Simulation summary

compound; space group; theory; result
Mg2Rh3Zn; Cmmm, orthorhombic; r²SCAN; "elastic modulus c11 249 GPa; elastic modulus c12 75.6 GPa; elastic modulus c13 111 GPa; elastic modulus c22 251 GPa; elastic modulus c23 115 GPa; elastic modulus c33 212 GPa"
CaRu(PO4)2; C2/m, monoclinic; r²SCAN; elastic modulus c46 -17.8 GPa
Ti6ZnAl2; C2/m, monoclinic; r²SCAN; "elastic modulus c11 256 GPa; elastic modulus c12 77.6 GPa; elastic modulus c13 19.9 GPa; elastic modulus c22 171 GPa; elastic modulus c23 105 GPa; elastic modulus c33 237 GPa"
SrZnAs2; I4/mmm, tetragonal; r²SCAN; "elastic modulus c11 130 GPa; elastic modulus c12 22.9 GPa; elastic modulus c13 25.6 GPa; elastic modulus c33 92.7 GPa; elastic modulus c44 34.1 GPa; elastic modulus c66 29.1 GPa"
TiCl3; P-1; r²SCAN+U+rVV10; "elastic modulus c45 -0.1 GPa; elastic modulus c46 -1.2 GPa; elastic modulus c56 0.0 GPa"
Ni(BF4)2; C2/c, monoclinic; r²SCAN+U+rVV10; elastic modulus c46 -2.1 GPa
Ti2IrTe6; C2/m, monoclinic; r²SCAN+rVV10; elastic modulus c46 3.1 GPa
Y2CBr2; R-3m; r²SCAN+rVV10; "elastic modulus c11 135 GPa; elastic modulus c12 34.6 GPa; elastic modulus c13 11.0 GPa; elastic modulus c33 44.0 GPa; elastic modulus c44 10.2 GPa; elastic modulus c14 -3.0 GPa"
ErFeC2; Amm2, orthorhombic; r²SCAN; "elastic modulus c44 127 GPa; elastic modulus c55 78.3 GPa; elastic modulus c66 88.8 GPa"
ScTaV2O6; R3, rhombohedral; r²SCAN+U; "elastic modulus c11 274 GPa; elastic modulus c12 130 GPa; elastic modulus c13 136 GPa; elastic modulus c33 263 GPa; elastic modulus c44 87.3 GPa; elastic modulus c14 -8.2 GPa"
Nb2Ni3Rh3; Pmmm, orthorhombic; r²SCAN; "elastic modulus c44 149 GPa; elastic modulus c55 136 GPa; elastic modulus c66 158 GPa"
Hf3Zr2P2; C2/m, monoclinic; r²SCAN; elastic modulus c46 7.4 GPa